DFT results

When rhombohedral Zr6CN3 [R3] is calculated with GGA-PBE, the volume of the unit cell (hexagonal axes) is 442.7 Å³ and the number of atoms in the cell is 30.
When anatase-type tin dioxide is calculated with DFT-LDA, the volume of the conventional unit cell is 166.5 Å³ and the number of atoms in the cell is 12.